According to PBEsol+DMFT, tetragonal AlCu4GaScTi (P4/mmm, no. 123) has an electronic heat capacity coefficient γ of 5.944 mJ/(mol K²).
According to PBEsol+DMFT, CoB (Pnma) (+3% biaxial strain in the (010) plane, other dimensions held) has an electronic heat capacity coefficient γ of 1.092 mJ/(mol K²). Experiment gives unstrained CoB (Pnma) a Sommerfeld coefficient of 0.66 mJ/(mol K²).
According to PBEsol+DMFT, the (100) tetragonal AsCaNi2Si surface (I4mm, no. 107) (film 4.0 angstroms in thickness) has an electronic heat capacity coefficient γ of 8.885 mJ/(mol K²).
At the PBEsol+DMFT level, the (110) tetragonal Al2CoIr surface (P4/mmm, no. 123) (film 4.1 angstroms in thickness) shows an electronic heat capacity coefficient γ of 36.624 mJ/(mol K²).
According to PBEsol+DMFT, Cu3BiO4 (P63/mmc) has an electronic heat capacity coefficient γ of 8.328 mJ/(mol K²).
According to PBEsol+DMFT, a sheet of trigonal CoSe2 (P-3m1, no. 164) (3-layer slab) has an electronic heat capacity coefficient γ of 4.938 mJ/(mol K²).
At the PBEsol+DMFT level, the (100) tetragonal Nb2RuSi2 surface (P4/mbm, no. 127) (film 6.1 angstroms in thickness) shows an electronic heat capacity coefficient γ of 10.580 mJ/(mol K²).
At the PBEsol+DMFT level, the (110) B2 CoZr surface (film 13.3 angstroms in thickness) (remark: not the ground state) shows an electronic heat capacity coefficient γ of 9.596 mJ/(mol K²).
At the PBEsol+DMFT level, BaNiSn2 (R-3m) shows an electronic heat capacity coefficient γ of 4.440 mJ/(mol K²).
At the PBEsol+DMFT level, hexagonal CoS7ScY3 (P63, no. 173) (in the unit cell of Y3CoAlS7) (remark: doubtful: the run may have ended in a false, metastable or unconverged electronic or spin state) shows an electronic heat capacity coefficient γ of 37.82 mJ/(mol K²).
According to PBEsol+DMFT, cubic AgNiZr2 (Fm-3m, no. 225) has an electronic heat capacity coefficient γ of 13.980 mJ/(mol K²).
At the PBEsol+DMFT level, tetragonal MgRh4TiZn2 (P4/mmm, no. 123) shows an electronic heat capacity coefficient γ of 7.528 mJ/(mol K²).
At the PBEsol+DMFT level, orthorhombic B4Ta2V (Immm, no. 71) shows an electronic heat capacity coefficient γ of 7.686 mJ/(mol K²).
According to PBEsol+DMFT, Fe2CrCSn (P4/mmm) (+2% biaxial strain in the (001) plane, other dimensions held) has an electronic heat capacity coefficient γ of 73.10 mJ/(mol K²).
According to PBEsol+DMFT, the (001) surface of TaRh2 (Cmcm) (5.8 Å film) has an electronic heat capacity coefficient γ of 7.251 mJ/(mol K²).
According to PBEsol+DMFT, trigonal OTi6 (P-31m, no. 162) (under biaxial strain of +1% in the (11-20) plane) has an electronic heat capacity coefficient γ of 14.581 mJ/(mol K²).